1. orthorhombic Al4CO4 (Cmc2_1): TPSS cell volume V (36 atoms) 453.0 Å³
2. tetragonal Pb2SSe (P4/mmm): r2SCAN meta-GGA cell volume 112.5 Å³, number of atoms in the cell 4
3. tetragonal WCrCN (I-4m2): PET-OMat-S (machine-learned potential) unit cell volume (Z = 4) 155.4 Å³, volume per atom 9.711 Å³
4. rhombohedral Ti3MoB4 (R-3m): DFT (PBEsol) cell volume (hexagonal axes) 266.1 Å³, number of formula units Z 3